Computed values

## SrGe(PO4)2 (space group C2/m)
a calculation of effective masses (r2SCAN on HSE06's structure, without spin-orbit coupling) results
splitting between the top two valence bands at the VBM: 0.47 eV